1. MgYPt<sub>4</sub> in F-43m: mBEEF cell volume V (Z = 4) 414.7 Å³
2. B2 NiMn in Pm-3m: PBEsol cell volume V 23.64 Å³, number of formula units Z 1, volume per atom 11.82 Å³
3. NiGaAl in F-43m: HISS cell volume V (Z = 4) 176.3 Å³
4. AgAlS2 in Amm2: r²SCAN cell volume V (32 atoms) 676.2 Å³
5. body-centered cubic Au: r²SCAN cell volume V (2 atoms) 35.72 Å³
6. Cd<sub>3</sub>Pd in I4/mmm: BLYP cell volume V 165.0 Å³, number of atoms in the cell 8
7. Yb<sub>2</sub>CdO<sub>2</sub>(SO<sub>4</sub>) in P-1: r²SCAN cell volume V 292.4 Å³, number of formula units Z 2
8. In7P2As4Sb in R3m: r²SCAN cell volume V (hexagonal axes) 1202 Å³, number of formula units Z 3
9. CsYCdSe<sub>3</sub> in Cmcm: revPBE+D3 cell volume V 738.0 Å³, number of formula units Z 4
10. GaInP2 in P3m1: GFN1-xTB (tight binding) cell volume V (4 atoms) 96.46 Å³
11. CaTi2O5 in C2: HSE06 cell volume V (48 atoms) 567.8 Å³, volume per atom 11.83 Å³
12. LaNi<sub>12</sub>B<sub>6</sub> in Cmc2<sub>1</sub>: revTPSS cell volume V 760.0 Å³, number of atoms in the cell 76